1T-ZrS2, fluorine dopant on a sulfur site (F_S) / DD-RSH-CAM (remark: further charges may be stable) / charge-state transition level (+1/0) referenced to the VBM 1.83 eV / charge-state transition level (+1/0) under the CBM 0.02 eV
Ge2ON2 (Cmc21), N on O's site / DD-RSH-CAM / charge-state transition level (0/-1) referenced to the VBM 3.39 eV / charge-state transition level (0/-1) under the CBM 2.33 eV
Sr2TbAlSe5 (Cmc21), Tb on Sr's site, site 4a at 0 0.12 0.36 / hybrid DFT (HSE06) (remark: further charges may be stable; 4f levels left out) / charge-state transition level (+1/0) referenced to the VBM 2.42 eV / charge-state transition level (+1/0) under the CBM 0.04 eV
rock-salt MgO, nitrogen dopant on an oxygen site (N_O) / PBE0 / charge-state transition level (+3/+1) referenced to the VBM 0.66 eV / charge-state transition level (+1/0) referenced to the VBM 1.45 eV / charge-state transition level (0/-1) referenced to the VBM 2.84 eV
Zn2BaSi2O7 (No. 63), potassium dopant on a barium site (K_Ba) / DD-RSH-CAM (remark: further charges may be stable) / charge-state transition level (0/-1) referenced to the VBM 2.27 eV / charge-state transition level (0/-1) under the CBM 5.38 eV
Y2BaSi2O7F2 (No. 2), phosphorus dopant on a silicon site (P_Si), 2i position, fractional coordinates 0.37, 0.75, 0.57 / r²SCAN with HSE06 band edges / charge-state transition level (-1/-3) referenced to the VBM 5.83 eV / charge-state transition level (-1/-3) under the CBM 1.09 eV
MgSrF4 (No. 36), fluorine vacancy (V_F), 4a site at (0, 0.47, 0.39) / r²SCAN with HSE06 band edges / charge-state transition level (+1/0) referenced to the VBM 7.67 eV / charge-state transition level (+1/0) under the CBM 1.45 eV / charge-state transition level (0/-1) referenced to the VBM 7.94 eV / charge-state transition level (0/-1) under the CBM 1.18 eV
Ba3Al3As5 (R-3c), Si on Al's site, site 36f at 0.03 0.48 0.05 / DD-RSH-CAM (remark: further charges may be stable) / charge-state transition level (+1/-1) referenced to the VBM 1.55 eV / charge-state transition level (+1/-1) under the CBM 0.55 eV
NbLi3O4 (No. 217), fluorine dopant on an oxygen site (F_O), Wyckoff site 24g, x = 0.12, y = 0.12, z = 0.64 / r²SCAN with HSE06 band edges / charge-state transition level (+1/0) referenced to the VBM 4.47 eV / charge-state transition level (0/-1) referenced to the VBM 4.79 eV
CoYO3 (No. 62), nitrogen dopant on an oxygen site (N_O), 8d: 0.2, 0.55, 0.69 / hybrid DFT (HSE06) / charge-state transition level (0/-1) referenced to the VBM 2.15 eV / charge-state transition level (0/-1) under the CBM 1.02 eV
8H-SiC (No. 186), phosphorus dopant on a silicon site (P_Si), Wyckoff position 2b at (1/3, 2/3, 0.38) / hybrid DFT (HSE06) (remark: further charges may be stable) / charge-state transition level (+1/0) referenced to the VBM 2.60 eV / charge-state transition level (+1/0) under the CBM 0.05 eV [measured: SiC (4H, P63mc): defect level below the conduction band 93 meV (for P, 300 K, donor, cubic site); SiC (6H, P63mc): defect level below the conduction band 130 meV (for P, donor, cubic Si site)]
Cu2La2O2TeS (No. 99), nitrogen dopant on an oxygen site (N_O) / r²SCAN with HSE06 band edges / charge-state transition level (0/-1) referenced to the VBM 0.03 eV / charge-state transition level (0/-1) under the CBM 2.27 eV